DFT results

Compound	Symmetry	Functional	Result
InCuSe2	C2/m	DFT-PBE	unit cell volume 167.7 Å³; number of atoms in the cell 8
InHg2AgTe4	I-42m	DFT-r2SCAN	cell volume (16 atoms) 556.6 Å³